{"compound": "SrNi2Al5", "space_group": "Immm", "method": "r2SCAN", "theoretical density [g/cm³]": 4.06, "ΔE vs. competing phases [meV per atom]": 2, "cohesive energy per atom [eV/atom]": 4.14, "density of states at the Fermi energy [per eV per atom]": 0.31}
{"compound": "MoRh2Al8", "space_group": "Immm", "method": "r2SCAN", "11 component of the elastic stiffness tensor in Voigt notation [GPa]": 284, "12 component of the elastic stiffness tensor in Voigt notation [GPa]": 79.2, "13 component of the elastic stiffness tensor in Voigt notation [GPa]": 119, "22 component of the elastic stiffness tensor in Voigt notation [GPa]": 226, "23 component of the elastic stiffness tensor in Voigt notation [GPa]": 95.3, "33 component of the elastic stiffness tensor in Voigt notation [GPa]": 243}
{"compound": "Nd2CdGe2", "space_group": "P4/mbm", "method": "r2SCAN", "CIELAB lightness L*": 76, "a*": 2, "colour coordinate b*": -2, "C* value in CIELAB color space": 3}
{"compound": "Ca16Mg12Pd", "space_group": "Cm", "method": "r2SCAN", "maximum ρλ over the transport axes [×10⁻¹⁶ Ω m²]": 33.6}
{"compound": "Sc4AuGaC2", "space_group": "P-6m2", "method": "r2SCAN", "real part ε_1 of the complex permittivity for 633 nm light": 9.2, "imaginary permittivity ε″ at 633 nm": 20}
{"compound": "KCu2VS4", "space_group": "Ama2", "system": "at 300 K", "method": "r2SCAN", "cubic anharmonic force as a percentage of the harmonic force at classical thermal displacements": 19, "percentage share of four-phonon interactions in the scattering of heat-conducting phonons": 33, "percentage contribution of tunneling to thermal conductivity": 31}
{"compound": "chalcopyrite CuAlS2", "space_group": "I-42d", "system": "-3% biaxial strain in the (110) plane", "method": "HISS", "frequency of the lowest Γ-point optical mode (negative values denote imaginary frequencies) [cm-1]": 78.36}
{"compound": "MgIn2TiO6", "space_group": "R3", "system": "at 300 K", "method": "r2SCAN", "median mean free path (MFP) of heat-conducting phonons [nm]": 81, "median heat-carrier speed [km s⁻¹]": 3.5, "κ-weighted median phonon relaxation time [ps]": 19}
{"compound": "RbHgRuBr6", "space_group": "P312", "method": "r2SCAN+rVV10", "calculated E_g [eV]": 0.41}
{"compound": "MoSeTe", "space_group": "Imm2", "system": "nanosheet, 2 layers", "method": "r2SCAN+rVV10", "surface electron affinity χ [eV]": 4.02}
{"compound": "BaSrS2", "space_group": "R-3m", "system": "valence-band holes", "method": "HSE06 with spin–orbit coupling", "maximum PF/τ at 300 K with a Seebeck coefficient of at least 100 μV/K in magnitude [×10¹⁰ W/(m K² s)]": 12}
{"compound": "Mn2SCl2", "space_group": "P-3m1", "method": "r2SCAN+rVV10", "minimum Mn–Cl interatomic distance [Å]": 2.53, "minimum Mn–S interatomic distance [Å]": 2.58}
{"compound": "SmCr2B6", "space_group": "Immm", "method": "r2SCAN", "remark": "metallic, and in good metals electrons carry most of the heat", "bulk/shear modulus ratio": 1.09, "longitudinal elastic wave velocity (v_l) [km s⁻¹]": 8.51, "shear wave velocity [km s⁻¹]": 5.47, "mean acoustic wave velocity [km s⁻¹]": 6.01, "Debye temperature θ_D [K]": 848, "κ_ph,min [W/(m·K)]": 2.4}
{"compound": "Pd8Si2As", "space_group": "C2/m", "method": "r2SCAN", "shear modulus [GPa]": 41.0, "E-modulus [GPa]": 114, "transverse contraction ratio": 0.39, "theoretical density [g/cm³]": 10.1, "bulk modulus (K) [GPa]": 167, "universal anisotropic index": 1.4}
{"compound": "Cu2HfTeSeS", "space_group": "C2/m", "method": "r2SCAN", "largest phonon frequency in the Brillouin zone [cm-1]": 315, "highest zone-center longitudinal optical phonon frequency [cm-1]": 315, "phonon band center [cm-1]": 154, "Debye temperature from the mean lattice vibrational frequency [K]": 295, "largest frequency gap in the phonon band structure [cm-1]": 32, "ZPVE [meV per atom]": 28.6}
{"compound": "YPt2GeSi", "space_group": "P4/nmm", "method": "r2SCAN", "interband imaginary permittivity ε″ at 0.5 eV": 41, "interband imaginary permittivity ε″ at 0.75 eV": 25, "interband imaginary permittivity ε″ at 1 eV": 23, "interband imaginary permittivity ε″ at 1.25 eV": 20, "interband imaginary permittivity ε″ at 1.5 eV": 15, "interband imaginary permittivity ε″ at 2 eV": 10}